{"compound": "Y2CuZnAs2O2", "space_group": "P-4m2", "method": "DFT (LDA)", "conventional cell volume (Z = 1) [Å³]": 126.8}